Compound; Space group; Functional; Calculated energy band gap [eV]
Zr2Nb4C3As3; C2/c; r²SCAN; 0.00